Computed values

Co₃Ir intermetallic [Pm-3m]
functional: r²SCAN
total magnetic moment per formula unit: 6.99 μB

FeCoCd intermetallic [P3m1]
functional: PBEsol
remark: another spin order may be lower
total magnetic moment: 3.84 μB per formula unit

titanium manganese arsenide TiMn₂As₄ [C2/m]
functional: r²SCAN
total magnetic moment per formula unit: 0.00 μB

Co₂B (dicobalt boride) [I4/mcm]
functional: HSE12s
remark: doubtful: it relaxed to a cell whose proportions differ from the given one's by over 8%
total spin moment per formula unit: 3.79 μB

calcium yttrium chromium oxide CaYCr₂O₆ [Pmn2₁]
functional: PBE+U
remark: another spin order may be lower
total magnetic moment: 5.0 μB per formula unit

ScPt₂Ga intermetallic [Pnma]
functional: r²SCAN
total spin moment: 0.00 μB/formula unit

barium oxide Ba₈O₇ [R-3m]
functional: optB86b-vdW
magnetic moment: 0.00 μB per formula unit

lanthanum chromium selenide LaCrSe₃ [Pnma]
functional: PBEsol
remark: other calculations of this phase find no net moment
M_tot: 2.99 μB per formula unit

Y2Cu2Sn [Immm]
functional: r²SCAN
magnetic moment per formula unit: 0.82 μB

bismuth zinc iron telluride Bi₂ZnFeTe₅ [Pm]
functional: r²SCAN+rVV10
magnetic moment per formula unit: 0.00 μB

Be4CdPo3Te2 [Imm2]
functional: r²SCAN
M_tot: 0.00 μB per formula unit

α-manganese molybdate
functional: LAK
remark: in its own antiferromagnetic order
magnetic moment per formula unit: 0.00 μB